DFT results

Task: estimate the r2SCAN+D4 result for AlPNCl5 (P-1).
Answer: magnetic moment 0.00 μB per formula unit

Task: estimate the DFT-PBEsol result for Fe3Sn2Pb (Amm2) (remark: another spin order may be lower).
Answer: magnetic moment per formula unit 5.79 μB

Task: estimate the DFT-r2SCAN result for HoRhGe2 (Immm) (remark: 4f moments left out).
Answer: total magnetic moment 0.00 μB/formula unit

Q: What does HSE12 give for Cu2Cr3VS8 (R-3m) (remark: another spin order may be lower)?
A: The magnetic moment per formula unit is 9.20 μB.

Q: What does DFT-r2SCAN give for OsO₂(OH)₂ (P2₁/c)?
A: The total spin moment per formula unit is 0.00 μB.

Task: estimate the r2SCAN+rVV10 result for BiCuSe2 (P63mc).
Answer: net moment per formula unit 0.00 μB

Q: What does PBE+U give for Tl2Co2Si2O7 (Ama2)?
A: The total magnetization per formula unit is 0.00 μ_B.

Q: What does DFT-HSE06 give for ZnFe₂Se₄ (I4̄)?
A: The magnetic moment is 0.00 μB/formula unit.

Task: estimate the HSEsol result for Cd7Zn8SnTe12Se4 (P1).
Answer: total magnetic moment 0.00 μB/formula unit

Q: What does WC give for La3MnSb5 (P63/mcm)?
A: The net moment is 3.4 μB/formula unit.

Task: estimate the DFT-r2SCAN result for NaCaIn₂S₄ (Imma).
Answer: total spin moment 0.00 μB per formula unit

Task: estimate the r2SCAN+rVV10 result for Cs₂SF₆ (R3m).
Answer: net moment per formula unit 0.00 μB

Q: What does DFT-r2SCAN give for Ti₁₂Al₃Ge (Pmmm)?
A: The total magnetization per formula unit is 0.71 μ_B.

Task: estimate the r2SCAN+rVV10 result for gallium sesquitelluride (Imm2).
Answer: total magnetization per formula unit 0.00 μ_B

Q: What does r2SCAN+rVV10 give for Y₂HgSe₄ (P3̄m1)?
A: The net magnetic moment is 0.00 μB/formula unit.

Q: What does r2SCAN+rVV10 give for Ti₂Pd₂Al (I4/mmm)?
A: The magnetic moment is 0.00 μB per formula unit.